Q: What does r2SCAN with HSE06 band edges give for a Mn-for-Si substitution in sinoite (disilicon dinitride oxide) (remark: further charges may be stable)?
A: The ZPL position for electron capture by a center of charge 0 is 3.94 eV, the Franck–Condon shift for electron capture at charge 0 is 0.92 eV, the avg. phonon energy (e⁻ capture at q = 0) is 104 meV, the lower bound on the Huang–Rhys factor S for electron capture in charge state 0 is 8.9, the configuration-coordinate crossing-point barrier for electron capture by the 0 charge state is 2.47 eV and the PL band maximum ħω_max for radiative capture of a CBM electron in charge state 0 is 3.02 eV.

Q: What does r2SCAN with HSE06 band edges give for a P-for-N substitution in calcium cyanamide (CaCN$_{2}$) (R-3m, rhombohedral) (remark: further charges may be stable)?
A: The ZPL position for electron capture by a center of charge +1 is 3.93 eV, the Franck–Condon shift for electron capture at charge +1 is 0.67 eV, the avg. phonon energy (e⁻ capture at q = +1) is 86 meV, the lower bound on the Huang–Rhys factor S for electron capture in charge state +1 is 7.8, the configuration-coordinate crossing-point barrier for electron capture by the +1 charge state is 3.96 eV and the PL band maximum ħω_max for radiative capture of a CBM electron in charge state +1 is 3.26 eV.

Task: estimate the r2SCAN with HSE06 band edges result for Ca on Ba's site in Ba2CaTeO6 (Fm-3m).
Answer: no-phonon line energy for hole trapping by the defect in charge state -2 4.33 eV, reorganisation energy λ for hole capture by a centre of charge -2 1.21 eV, mean phonon energy of the q → q + 1 hole-capture transition with q = -2 68 meV, Huang–Rhys factor S (lower bound, hole capture, q = -2) 17.9 and photoluminescence peak energy for radiative recombination of a valence-band hole with the defect in charge state -2 3.11 eV

Q: What does r2SCAN with HSE06 band edges give for a S-for-N substitution in Sr$_{3}$Co(CN)$_{3}$ (P6$_{3}$/m, hexagonal) (remark: further charges may be stable)?
A: The no-phonon line energy for hole trapping by the defect in charge state -2 is 1.15 eV, the reorganisation energy λ for hole capture by a centre of charge -2 is 0.56 eV, the mean phonon energy of the q → q + 1 hole-capture transition with q = -2 is 65 meV, the Huang–Rhys factor S (lower bound, hole capture, q = -2) is 8.6, the crossing-point barrier for nonradiative multiphonon hole capture by the center in charge state -2 is 0.15 eV and the photoluminescence peak energy for radiative recombination of a valence-band hole with the defect in charge state -2 is 0.58 eV.